Compound, Space group, Theory, Result
SrCaSnO4, Pmc21, PBEsol+D3(BJ), unit-cell volume 189.2 Å³; number of atoms in the cell 14
LiPtSn, F-43m, r²SCAN, unit-cell volume 233.6 Å³; number of atoms in the cell 12; volume per atom 19.47 Å³
Cs2H2Cl3F, Fmm2, r2SCAN+rVV10, unit-cell volume 862.7 Å³; number of atoms in the cell 32
KNa3WO5, C2/m, GGA-PBE, unit-cell volume 612.0 Å³; number of atoms in the cell 40; volume per atom 15.30 Å³
Zr2Mo3Ir, R-3m, PET-MAD-S 1.6 (machine-learned potential), unit-cell volume (hexagonal axes) 320.1 Å³; number of formula units Z 3; volume per atom 17.79 Å³
NaCd2InSe4, I-42m, r2SCAN+D4, unit-cell volume (Z = 2) 468.4 Å³
MgCdTe2, P3m1, GGA-PBEsol, unit-cell volume 135.3 Å³; number of formula units Z 1
BaCrBr4, I4/mcm, r2SCAN+rVV10, unit-cell volume 785.5 Å³; number of atoms in the cell 24
CuF3, P6322, WC, unit-cell volume (8 atoms) 85.52 Å³
Ag2AlGaS4, I-4, AM05, unit-cell volume 335.4 Å³; number of formula units Z 2
BaTiAs2O8, C2/m, MACE-MPA-0 (machine-learned potential), unit-cell volume 376.2 Å³; number of atoms in the cell 24
Cs2Li2ThSe4, C2/m, r2SCAN+rVV10, unit-cell volume 538.6 Å³; number of formula units Z 2; volume per atom 29.92 Å³
Sc2O3, R-3, r2SCAN+D3(BJ), "unit-cell volume (hexagonal axes, Z = 6) 365.1 Å³"
Y3WN5, P21/m, r²SCAN, unit-cell volume 1079 Å³; number of atoms in the cell 72
LaAuSi, P-6m2, GGA-PBEsol, unit-cell volume (Z = 1) 67.89 Å³
AgYF4, I4/mcm, r²SCAN, unit-cell volume 345.8 Å³; number of formula units Z 4; volume per atom 14.41 Å³
HoCoAl2, Cmcm, r²SCAN, unit-cell volume 276.5 Å³; number of atoms in the cell 16
B4N2AsSb, P-4m2, GGA-PBEsol, unit-cell volume 82.44 Å³; number of formula units Z 1
NaAg3ZrSeS3, R3m, MACE-MPA-0 (machine-learned potential), unit-cell volume (hexagonal axes) 720.1 Å³; number of atoms in the cell 27; volume per atom 26.67 Å³
TiMo, Cmm2, PET-OMAD-S (machine-learned potential), unit-cell volume (Z = 6) 187.3 Å³
rhombohedral Sb2Se3, -, PBEsol+D3(BJ), unit-cell volume (hexagonal axes) 371.8 Å³; number of atoms in the cell 15
ordered Hf0.5Zr0.25Ti0.25Si, Pm, r²SCAN, unit-cell volume 132.7 Å³; number of atoms in the cell 8
paramelaconite (Cu4O3), -, r²SCAN, unit-cell volume (28 atoms) 331.0 Å³
MgMn5Se6, P-62m, SevenNet-0 (machine-learned potential), unit-cell volume 289.4 Å³; number of formula units Z 1